HSE06+D3(BJ) predicts that orthorhombic CrIrSe (space group Cmcm) has a lowest optical-branch frequency at the BZ center (negative for an imaginary mode) of 96.09 cm⁻¹. WC gives Hf4Al3 (space group P6/mmm) an electronic DOS in a window of about ±0.2 eV centered on the Fermi energy of 0.426 states/eV per atom. r²SCAN predicts that hexagonal Zr4InC2Se (space group P-6m2) has a first-neighbor distance r(Zr–C) of 2.32 Å, a first-neighbor distance r(Zr–Se) of 2.78 Å and a first-neighbor distance r(Zr–In) of 3.18 Å. r2SCAN+rVV10 with HSE06 band edges gives W vacancy in WMoSe4 (space group Cmm2) a ZPL energy for hole capture by the -2 charge state of 0.92 eV, a relaxation energy E_rel (hole capture, initial charge -2) of 0.07 eV, an emission peak energy for radiative hole capture in charge state -2 of 0.84 eV and a PL FWHM (300 K, hole capture, initial charge -2) of 0.15 eV. r2SCAN+rVV10 predicts that tetragonal AgMg2GaTe4 (space group I-42m) has a convex hull distance ΔE_hull of 15 meV atom⁻¹, a cohesive energy of the solid of 3.13 eV atom⁻¹, a density ρ of 4.81 g/cm³ and a formation energy E_f calculated with spin–orbit coupling (SOC) of -0.641 eV atom⁻¹. r²SCAN predicts that monoclinic SrMg3Pt2 (space group C2/m) has a free-carrier plasma energy without interband screening of 3.53 eV, a smallest principal Drude plasma energy ħω_p of 2.97 eV, a lowest-energy plasmon of 6.82 eV, a −Re(ε)/Im(ε) at a wavelength of 633 nm of 0.77, a solar-weighted absorptance of an optically thick sample of 33 % and a daylight transmittance of a 10 nm film of 36 %. r2SCAN shifted to the HSE06 gap gives monoclinic Li3Eu2NbN4 (space group C2/c) a real part of the refractive index at 589 nm with the electric field 8° off the a axis of 3.09, an index of refraction at 589 nm almost perpendicular to the ab-plane of 3.26 and a refractive index n along [010] at λ = 589 nm of 3.37. r2SCAN with HSE06 band edges gives the point defect Li_Ca in scheelite-type CaSeO4 (at the chemical potentials of the host's decomposition phases) a formation energy (charge +1, Fermi level at VBM) of 1.63 eV, a formation energy (charge 0, Fermi level at VBM) of 2.40 eV and a formation energy (charge -1, Fermi level at VBM) of 3.89 eV.